Zr2ZnIn3 [Cmmm], (131) surface | r2SCAN meta-GGA | E_vac − EF 4.21 eV
amorphous 67.1SiO2-19.8B2O3-13.2TiO2 (mol%) | r2SCAN+rVV10 (remark: a learned potential made the glass) | density ρ 2.269 g/cm³ | elastic modulus 50.792 GPa | mean number of nearest neighbours around a cation 3.704 | mean bond length 1.578 Å | formation energy -2.854 eV/atom
Al2TiLa3O9 [Cmmm, orthorhombic], neutral missing O atom (site 3 of 4), 30-atom supercell | r2SCAN meta-GGA | electronic density of states near the Fermi level (within about 0.4 eV) 0.167 states/eV per atom | near-EF spin polarization 68.47 % | total spin magnetic moment of the cell 1.997 μB | max. atomic spin moment ms 0.610 μB
Ni14NbTa [P4/mmm, tetragonal] | r2SCAN meta-GGA | electronic density of states at the Fermi level N(EF) 0.75 per eV per atom
GaZn5Y2 [Cmcm, orthorhombic] | r2SCAN meta-GGA | K0 84 GPa
Ta2FeNi [Amm2] | r2SCAN meta-GGA | bare plasma frequency ωpl 2.25 eV | √⟨v_F²⟩ 3.04 ×10⁵ m/s | ρλ 34.7 ×10⁻¹⁶ Ω m² | minimum plasma frequency 1.82 eV | maximum plasma frequency 2.59 eV | product of resistivity and electron mean free path along the most favourable axis 27.1 ×10⁻¹⁶ Ω m²
(10-11)-oriented IrRh3Sr2 surface [R-3m, rhombohedral], top layer Rh, then Sr and, on the other side, top layer Sr, then Rh2Ir | r2SCAN meta-GGA | averaged surface energy E_surf 1.22 J/m2 | directionally averaged mean tensile surface stress f 2.3 N/m
AgTeF6 [P-31c, trigonal] | r2SCAN meta-GGA | silver 4d occupation number per atom 9.7 | centroid of the occupied Ag 4d PDOS (EF = 0) -1.85 eV | tellurium 5s occupation number per atom 1.4 | centroid of the occupied Te 5s PDOS (EF = 0) -9.24 eV | tellurium 5p occupation number per atom 1.2 | centroid of the occupied Te 5p PDOS (EF = 0) -7.73 eV